compound	symmetry	functional	fraction of incident sunlight absorbed by an opaque specimen [%]	luminous transmittance of a 10 nm thick film [%]	width of the hyperbolic frequency range [eV]	mean imaginary part of the interband dielectric function from 800 to 2500 nm
Ba3Zr2O6	I4/mmm	r²SCAN	81	85	0.00	4.0
Ba2GeN2	Cmce	r²SCAN	75	65	0.36	2.6
WO2	P42/mnm	r²SCAN+U	75	68	0.00	7.4